Calculated properties

PET-OMat-S (machine-learned potential) run on Sn6Ru5Fe (C2/m) finished: cell volume (Z = 2) = 475.8 Å³, volume per atom = 19.83 Å³
SevenNet-l3i5 (machine-learned potential) run on ordered Zn0.75Cd0.25Se (Amm2) finished: conventional cell volume (16 atoms) = 423.3 Å³
CHGNet 0.3.0 (machine-learned potential) run on RhTi (P4/mmm) finished: cell volume = 30.15 Å³, number of formula units Z = 1
SCAN run on zinc-blende GaSb finished: unit cell volume = 229.4 Å³, number of atoms in the cell = 8, volume per atom = 28.67 Å³
r2SCAN run on NiWB (Pnma) finished: unit cell volume (Z = 4) = 122.6 Å³
B3LYP run on Al2S3 (R-3c) finished: volume of the conventional unit cell (hexagonal axes) = 529.5 Å³, number of formula units Z = 6
r2SCAN+rVV10 run on C12H16O2 (P21/c) finished: volume of the unit cell (60 atoms) = 460.8 Å³, volume per atom = 7.680 Å³
r2SCAN+U+rVV10 run on CrTiF8 (P-1) finished: unit cell volume = 855.0 Å³, number of formula units Z = 6, volume per atom = 14.25 Å³
PET-OMAD-S (machine-learned potential) run on HgMgSe2 (Pmn21) finished: unit cell volume = 219.3 Å³, number of formula units Z = 2, volume per atom = 27.41 Å³
PET-MAD-S 1.6+D3(BJ) (machine-learned potential) run on CsSiSe3 (P-1) finished: unit cell volume = 318.5 Å³, number of formula units Z = 2, volume per atom = 31.85 Å³
r2SCAN run on TiHfCa2O6 (R3) finished: unit cell volume (hexagonal axes) = 382.8 Å³, number of formula units Z = 3
PBEsol run on TaPb2ScO6 (P4/mbm) finished: unit cell volume (20 atoms) = 265.4 Å³
PET-MAD-S 1.6 (machine-learned potential) run on BePb4SSe4 (I4mm) finished: cell volume = 555.5 Å³, number of atoms in the cell = 20
PBE+D3(BJ) run on GaTlSSe (P-6m2) finished: volume of the unit cell (8 atoms) = 207.8 Å³, volume per atom = 25.98 Å³
PBEsol run on SrSnTeO6 (P312) finished: conventional cell volume = 131.2 Å³, number of atoms in the cell = 9, volume per atom = 14.58 Å³
r2SCAN run on Sn2Hf4N3 (P-3m1) finished: unit cell volume = 137.6 Å³, number of atoms in the cell = 9